Calculated properties

crystal & symmetry & functional & remark & total spin moment [μB/formula unit] \\
\hline
PdSr₆Ba₂ & Fm-3m, No. 225 & DFT (r2SCAN) & - & 0.70 \\
AlCo₇ & Im-3m, No. 229 & DFT (r2SCAN) & - & 12.92 \\
CrSrBa₂N₃ & P2₁/m, No. 11 & r2SCAN+rVV10 & - & 0.00 \\
CrLi₂F₆ & P2₁/c, No. 14 & r2SCAN+U & - & 2.00 \\
MoTiBa₂O₆ & P4/mmm, No. 123 & DFT (r2SCAN) & - & 0.00 \\
VTaCs₆Te₈ & Pmn2₁, No. 31 & r2SCAN+rVV10 & - & 0.00 \\
Co6BSnPb & P4/nmm & DFT (PBEsol) & another spin order may be lower & 2.13 \\
PtHgF₄ & I4/mcm, No. 140 & DFT (r2SCAN) & - & 0.00 \\
Sn₇Mn₅ & I4mm, No. 107 & DFT (r2SCAN) & - & 10.94 \\
TaCr₃Cu₂S₈ & Pmna, No. 53 & DFT (r2SCAN) & - & 0.00 \\
LiRhSi & P63/mmc & DFT (r2SCAN) & - & 0.00 \\
ZnSmSi & P4/nmm, No. 129 & DFT (PBE) & another spin order may be lower & 6.00 \\
1T-chromium ditelluride & - & DFT (LDA) & - & 2.37 \\
HgCe & Pm-3m, No. 221 & DFT (PBEsol) & other calculations of this phase find no net moment & 1.31 \\
NiVBaAs₂ & I-4m2, No. 119 & DFT (r2SCAN) & another spin order may be lower & 1.11 \\
KMn₆P₇O₂₄ & P2₁/m, No. 11 & r2SCAN+U & - & 0.00 \\
CaH₃N & Pnma, No. 62 & DFT (r2SCAN) & - & 0.00 \\
SnMn₂KBr₈ & P-3, No. 147 & r2SCAN+U+rVV10 & - & 9.0 \\
Na₄Ni₅P₆O₂₂ & P2₁/c, No. 14 & r2SCAN+U & - & 2.00 \\
Cu2Mn(AsO4)2 & P-1 & r2SCAN+U & - & 0.00 \\
BaCaSiO₃CN₂ & Cc, No. 9 & DFT (r2SCAN) & - & 0.00 \\
Al₂RhY & Cmcm, No. 63 & DFT (r2SCAN) & - & 0.00 \\
Gd₂Ba₆Te₃O₁₈ & P-3, No. 147 & DFT (r2SCAN) & the magnetic order is undecided & 0.00 \\
WMnCaO₆ & P312, No. 149 & DSH & another spin order may be lower & 3.00 \\